Calculated properties

Ac4Ir2NCl (space group R-3m) (spin-unpolarized) was studied in r2SCAN+D4, where its density equals 10.16 g/cm³ and its states at Fermi level equals 0.696 per eV per atom. a Ga0.9375In0.0625As/AlAs heterostructure (substrate: Ga0.9375In0.0625As(001)) was studied in HSE06 with spin–orbit coupling, where its electron barrier from the first layer into the second equals 0.216 eV, its hole barrier from the first layer into the second equals 0.588 eV, its calculated first layer's gap equals 1.169 eV and its calculated second layer's gap equals 1.973 eV. Y2PdAl3 (space group P63/mmc) was studied in r²SCAN, where its calculated band gap equals 0.0 eV. Within r²SCAN, SrCa2Pd (space group Pnma) is found to have a permittivity at 633 nm (ε1) of -8.4 and a permittivity at 633 nm (ε2) of 6.7. Within r2SCAN+rVV10, LaThSbTe (space group R3m) is found to have a volume of 33 Å³ per atom. Within HSE, Zr4LiZn3 (space group P4/mmm) (remark: doubtful: it includes the strain energy of another functional's geometry) is found to have a formation energy of -0.1 eV per atom. ordered Ba0.5Ca0.5Ge2S5 (space group P1) was studied in HSE, where its calculated band gap equals 1.8 eV. Within r²SCAN, Au3InGe (space group P21/m) is found to have a mean Bader basin volume (Au) of 21.8 Å³, a mean Bader basin volume (In) of 19.4 Å³ and a mean Bader basin volume (Ge) of 16.9 Å³. RbRhSe2 (space group R-3m) was studied in r²SCAN, where its lowest optical phonon at the zone centre (negative if imaginary) equals 74.19 cm⁻¹, its mean lattice thermal conductivity at 300 K equals 5.088 W/(m K), its lattice thermal conductivity across the c axis at 300 K equals 6.285 W/(m K), its lattice thermal conductivity along the c axis at 300 K equals 2.692 W/(m K) and its mean lattice thermal conductivity at 300 K with a single isotope of each element equals 5.168 W/(m K). trigonal Ta2N(0001)/cubic LaNi2(111) was studied in r2SCAN+rVV10, where its shortest distance across equals 1.91 Å and its contact potential equals 1.51 eV. Cu2AlTe2I (space group I-4m2) was studied in r²SCAN, where its magnetic moment equals 0.0 μB per atom. Within GGA-PBEsol, Sc2Co2MnRuGe4 (space group C222) (remark: not the ground state) is found to have a density of states within about 0.2 eV of the Fermi level of 0.692 states/eV per atom, a spin polarisation near the Fermi level of -28.52 %, a shear modulus (Hill average) of 49.45 GPa, a Young's modulus (Hill average) of 133.2 GPa, a largest spin moment on one atom of 1.930 μB and a Poisson's ratio (Hill average) of 0.346.